Computed values

Calculations on Ca2LuGeN (space group P4/mmm) with SevenNet-0 (machine-learned potential) yield a Hill-averaged shear modulus GH of 43.16 GPa, a VRH Young's modulus of 109.8 GPa, an elastic tensor component C11 of 131.1 GPa, an elastic tensor component C12 of 30.45 GPa, an elastic tensor component C13 of 58.89 GPa and an elastic tensor component C33 of 187.1 GPa.
With SevenNet-l3i5 (machine-learned potential), we obtain for Ca2Ge3O8 (space group C2/m) a Hill-averaged shear modulus GH of 55.81 GPa, a VRH Young's modulus of 146.5 GPa, a Poisson's ratio (Hill) of 0.312, a polycrystalline longitudinal elastic wave velocity vl of 6.746 km/s, a transverse acoustic velocity vT in polycrystalline form of 3.525 km/s and a θD from the mean sound velocity of 511.2 K.
With PET-OMat-S (machine-learned potential), we obtain for barium magnesium tin nitride (BaMg3SnN4) (space group Cm) a Hill-averaged shear modulus GH of 60.06 GPa, a VRH Young's modulus of 149.1 GPa, a Poisson's ratio (Hill) of 0.241, a polycrystalline longitudinal elastic wave velocity vl of 6.125 km/s, a transverse acoustic velocity vT in polycrystalline form of 3.576 km/s and a θD from the mean sound velocity of 477.5 K.
Calculations on intermetallic Fe8Rh3Pt2Ni3 (space group Amm2) with SevenNet-0 (machine-learned potential) (remark: doubtful: it relaxed to a cell whose proportions differ from the given one's by over 8%) yield a Hill-averaged shear modulus GH of 34.88 GPa, a VRH Young's modulus of 97.10 GPa, a Poisson's ratio (Hill) of 0.392, a polycrystalline longitudinal elastic wave velocity vl of 4.293 km/s, a transverse acoustic velocity vT in polycrystalline form of 1.810 km/s and a θD from the mean sound velocity of 259.9 K.
With MACE-MPA-0 (machine-learned potential), we obtain for RbCrS2O8 (space group P-3) a Hill-averaged shear modulus GH of 25.20 GPa, a VRH Young's modulus of 59.37 GPa, an elastic tensor component C11 of 83.83 GPa, an elastic tensor component C12 of 7.35 GPa, an elastic tensor component C13 of 15.22 GPa and an elastic tensor component C33 of 42.68 GPa.
With DFT (PBEsol), we obtain for scandium indium sulfide (ScInS2) (space group P63/mmc) a Hill-averaged shear modulus GH of 33.23 GPa, a VRH Young's modulus of 82.80 GPa, an elastic tensor component C11 of 95.99 GPa, an elastic tensor component C12 of 29.12 GPa and an elastic tensor component C13 of 30.50 GPa.
With Stillinger-Weber (force field), we obtain for Cd6S5Se (space group C222) a Hill-averaged shear modulus GH of 39.63 GPa, a VRH Young's modulus of 97.35 GPa, a Poisson's ratio (Hill) of 0.228, a polycrystalline longitudinal elastic wave velocity vl of 4.745 km/s, a transverse acoustic velocity vT in polycrystalline form of 2.816 km/s and a θD from the mean sound velocity of 316.2 K.
With PET-OMat-S (machine-learned potential), we obtain for intermetallic PdNi2Sn (space group P4/mmm) a Hill-averaged shear modulus GH of 63.31 GPa, a VRH Young's modulus of 167.6 GPa, an elastic tensor component C11 of 226.1 GPa, an elastic tensor component C12 of 121.4 GPa, an elastic tensor component C13 of 130.8 GPa and an elastic tensor component C33 of 205.3 GPa.